Calculated properties

| Crystal | Space group | Theory | Result |
|---|---|---|---|
| orthorhombic Ba5Sn2Te2 | #64 | r²SCAN+rVV10 | unit cell volume (36 atoms) 1475 Å³; volume per atom 40.96 Å³ |
| hexagonal NbAl5 | #182 | r2SCAN | unit-cell volume (12 atoms) 191.6 Å³ |
| ScAlO3 perovskite | Pnma | SCAN | volume of the unit cell 184.4 Å³; number of formula units Z 4; volume per atom 9.220 Å³ |
| trigonal Ga3Al3P5As | #156 | PBEsol | unit cell volume 248.3 Å³; number of atoms in the cell 12 |
| tetragonal Y5CoAg4 | #123 | r2SCAN | volume of the unit cell 229.9 Å³; number of atoms in the cell 10 |
| L-cysteine form I (C3H7NO2S) | - | r²SCAN+D3(BJ) | conventional cell volume 518.1 Å³; number of atoms in the cell 56 |
| Sr2SnTiO6 | Amm2 | MACE-MPA-0 (machine-learned potential) | unit cell volume (20 atoms) 263.4 Å³ |
| Li2VIO7 | P-1 | r²SCAN+U | volume of the unit cell (Z = 2) 247.9 Å³; volume per atom 11.27 Å³ |
| monoclinic Ba3AuSi2 | #14 | r2SCAN | conventional cell volume (Z = 4) 795.1 Å³; volume per atom 33.13 Å³ |
| cubic Mg6SiCTe2 | #225 | PBEsol | unit-cell volume (40 atoms) 839.2 Å³ |
| AlB2-type vanadium diboride | #191 | LDA | volume of the conventional unit cell (3 atoms) 22.54 Å³ |
| cubic HfAl | #225 | r2SCAN | conventional cell volume (Z = 4) 167.0 Å³ |
| Sc2IrCu | Fm-3m | r2SCAN | volume of the conventional unit cell (16 atoms) 267.5 Å³ |
| triclinic YMo2Fe5Co5 | #2 | r2SCAN | unit cell volume (Z = 1) 172.5 Å³ |
| rhombohedral ordered Mg0.4Hg0.4Zn0.2S | #160 | PBEsol | volume of the unit cell (hexagonal axes) 687.9 Å³; number of atoms in the cell 30 |
| Heusler Co2TiAl | Fm-3m | PET-OMat (a learned potential that was trained on PBE), at its own relaxed structure and not DFT's | cell volume V 196.8 Å³; number of formula units Z 4 |
| trigonal ordered Sr0.5Ca0.5SO4 | #164 | r2SCAN | unit cell volume 177.8 Å³; number of atoms in the cell 12 |
| MnGeTe3 | R-3 | r²SCAN+rVV10 | cell volume (hexagonal axes) 852.7 Å³; number of atoms in the cell 30 |
| trigonal Na3Ta8N12 | #162 | r2SCAN | unit cell volume (23 atoms) 262.7 Å³ |
| Hg2SeTe | P3m1 | PBEsol | unit cell volume 127.4 Å³; number of formula units Z 1 |
| tetragonal Zr8Si | #139 | r2SCAN | unit cell volume 391.5 Å³; number of atoms in the cell 18 |
| trigonal Pt3Nb2S8 | #164 | r²SCAN+D3(BJ) | unit-cell volume 321.0 Å³; number of formula units Z 1 |
| ThTa6Cl18 | R-3 | r²SCAN+rVV10 | cell volume (hexagonal axes, Z = 3) 1920 Å³; volume per atom 25.60 Å³ |
| hexagonal TaWN2 | #187 | rev-vdW-DF2 | conventional cell volume 41.80 Å³; number of formula units Z 1; volume per atom 10.45 Å³ |
| monoclinic LiSrB3S6 | #9 | r²SCAN+rVV10 | unit cell volume (Z = 4) 901.6 Å³ |
| triclinic CoPd2Sb8 | #2 | PBEsol | conventional cell volume 252.0 Å³; number of formula units Z 1; volume per atom 22.91 Å³ |
| monoclinic NaCP | #9 | PBEsol+D3(BJ) | cell volume (12 atoms) 228.4 Å³ |
| tetragonal SrPd2BiP | #107 | PBEsol | cell volume 212.6 Å³; number of atoms in the cell 10 |
| double perovskite barium indium tantalate | - | r²SCAN+rVV10 | volume of the conventional unit cell 567.2 Å³; number of formula units Z 4 |
| orthorhombic La6NiSn2 | #71 | r2SCAN | cell volume V 1156 Å³; number of atoms in the cell 36 |
| rhombohedral ThVN3 | #161 | r2SCAN | unit cell volume (hexagonal axes) 357.0 Å³; number of formula units Z 6 |
| orthorhombic BaSrHfTiO6 | #47 | PBEsol | unit-cell volume 130.8 Å³; number of formula units Z 1 |